[PBEsol on HSE06 bands with spin–orbit coupling] BN (F-43m): electron mobility at 300 K (mean over directions) = 1139 cm²/(V s), electron mobility at 300 K (along the stress) = 1139 cm²/(V s), electron mobility at 300 K (across the stress, on average) = 1139 cm²/(V s), hole mobility at 300 K (mean over directions) = 346.2 cm²/(V s), hole mobility at 300 K (along the stress) = 346.2 cm²/(V s), hole mobility at 300 K (across the stress, on average) = 346.2 cm²/(V s); vs experiment: electron mobility = 200 cm²/(V s) (zincblende, n-type, highest achieved, donor density 6e16 cm-3), hole mobility = 500 cm²/(V s) (cubic, 300 K, p-type, acceptor concentration 5e18 cm-3)